DFT-r2SCAN predicts that As2La3Sb [Immm, orthorhombic] has a min. optical phonon freq. at Γ (imag. as negative) of 77.03 1/cm.
r2SCAN+U+rVV10 predicts that Ti3SeBr7 [P3] has a depth of the other spin channel's band edge below the valence band maximum of 0.96 eV and a fully spin-polarised energy range at the bottom of the conduction band of 0.42 eV.
DFT-r2SCAN predicts that Hf3Sc13 [Amm2, orthorhombic] has a total spin magnetic moment with spin-orbit coupling of 6.61 μB per formula unit.
r2SCAN+rVV10 gives Au2F8Ru [P-1, triclinic] a B/G ratio of 2.52, a speed of sound (longitudinal) of 2.55 km/s, a speed of sound (transverse waves) of 1.30 km/s, a v_m of 1.45 km/s, a Debye temperature (Θ_D) of 178 K and a minimum lattice thermal conductivity of 0.49 W/mK.
PBEsol+DMFT predicts that Mn3Pt [Pm-3m, cubic] has a largest long-lived d-shell local moment in the paramagnetic state of 1.376 μ_B, a largest instantaneous d-shell magnetic moment of 2.453 μ_B and an effective mass enhancement of 3.000.
DFT-r2SCAN predicts that ordered In0.25Al0.75As [P-43m, cubic] has a m_h* (Fröhlich model) of 0.68 m_0 and a Fröhlich effective mass for electrons of 0.61 m_0.
DFT-HSE06 gives AlHf2PdPtSb [R3m, rhombohedral] a theoretical E_g^dir of 1.41 eV and a theoretical E_g (with SOC) of 1.10 eV.
DFT-r2SCAN gives Pd8Re [I4/mmm, tetragonal] a min. optical phonon freq. at Γ (imag. as negative) of 99.83 1/cm.
DFT-r2SCAN gives palladium diantimonide [Pnnm, orthorhombic] a stiffness coefficient c11 of 115 GPa, a stiffness coefficient c12 of 65.3 GPa, a stiffness coefficient c13 of 90.7 GPa, a stiffness coefficient c22 of 182 GPa, a stiffness coefficient c23 of 52.4 GPa and a stiffness coefficient c33 of 129 GPa.
DFT-r2SCAN predicts that C3Sb3Ti4Zr2 [C2/c, monoclinic] has a V/N of 16.0 Å3/atom.
EAM (force field) gives Ag4Au2NiPt [Pm, monoclinic] (+1.5% biaxial strain in the (001) plane) a V/N of 16.2 Å3/atom.
DFT-r2SCAN gives BeS2Zn [P3m1, trigonal] a B/G ratio of 1.84, a speed of sound (longitudinal) of 6.60 km/s, a speed of sound (transverse waves) of 3.70 km/s, a v_m of 4.12 km/s, a Debye temperature (Θ_D) of 477 K and a minimum lattice thermal conductivity of 1.2 W/mK.
DFT-r2SCAN gives In3Pt12Zn [P4/mmm, tetragonal] an electric field gradient V_zz at Zn of -0.15 ×10²¹ V/m², a η_Q(Zn) of 0.00, a Zn NQCC (absolute value) of 0.450 MHz and a highest Zn NQR frequency of 0.135 MHz.
DFT-r2SCAN gives Au6InY [C2/m, monoclinic] a σ_abs/V for a small spherical nanoparticle in water at λ = 400–700 nm of 21 μm²/μm³ and a σ_abs/V for a small spherical nanoparticle in water at λ = 700–1350 nm of 3.1 μm²/μm³.
DFT-PBEsol predicts that the V_Pt[0] defect (site 3 of 4) in BiHf2Pt9 [P4/mmm, tetragonal] (24-atom cell) has a density of states within about 0.4 eV of the Fermi energy of 0.427 states/eV per atom.
DFT-r2SCAN gives Al4CN2O [I-42m, tetragonal] a conduction-band effective mass of 0.42 m_0.
DFT-r2SCAN predicts that the (10-11) surface of ScTiN2 [R-3m] (ending in Sc over N) has an electron work function of 3.10 eV.
DFT-r2SCAN gives AgF6KRb2 [I4/m, tetragonal] a density-of-states mass of conduction electrons of 21 m_0, a 300 K effective density of conduction-band states N_C of 2.3e+21 cm⁻³, a separation between the lowest conduction band and the next one of the same spin of 0.03 eV, a density of states effective mass of holes of 32 m_0, a N_V (300 K) of 4.6e+21 cm⁻³ and an energy offset ΔE to the next same-spin valence band of 0.04 eV.
DFT-r2SCAN gives P in place of Si at the interface of Al(001) on Si(001) (0.42×10¹⁴ per cm²) (remark: the contact is strongly strained; the reference site may not be converged; an idealized interface; this method failed its lab check) an interface segregation energy E_seg with respect to bulk Si of -1.21 eV.
r2SCAN+rVV10 predicts that Cu3TaTe4(100) (P-43m) on top of Ga2O3(100) (C2/m) has a minimum interfacial distance of 1.95 Å.
r2SCAN + spin-orbit coupling gives lanthanum ditelluride [P4/nmm, tetragonal] (remark: The undoped crystal's own electrons and holes change the coefficient by 10 μV/K or more up to 10²⁰ per cm³ at 300 K, up to 10²¹ at 600 K and up to 10²¹ at 900 K, and the second set's often at heavier doping and lower temperature too. Those values hang on the overlap, and on giving electrons and holes the same relaxation time. r2SCAN can close a real gap) a Seebeck coefficient at zero doping and T = 300 K of 1 μV/K, a Seebeck coefficient at zero doping and T = 600 K of 2 μV/K and a Seebeck coefficient at zero doping and T = 900 K of 3 μV/K.
DFT-PBEsol predicts that ScAgSSe [Cm] (-3% biaxial strain in the (010) plane, other dimensions held) has a min. optical phonon freq. at Γ (imag. as negative) of 64.85 1/cm.
DFT-r2SCAN gives CaCuZn2 [R3m] a ħω_p (intraband, unscreened) of 6.55 eV, a minimum unscreened ħω_p over polarizations of 4.21 eV, a lowest plasmon energy ħω_pl of 3.30 eV, a width of the transparent region above the plasmon frequency of 0.00 eV, a negative of the ratio of the real to the imaginary part of the permittivity at 633 nm of 1.3 and a fraction of incident sunlight absorbed by an opaque specimen of 27 %.
r2SCAN+rVV10 gives the (1 0 0) facet of CuMg4Rh3 [I4/mmm, tetragonal] (4.4 Å film) an electron work function of 3.92 eV.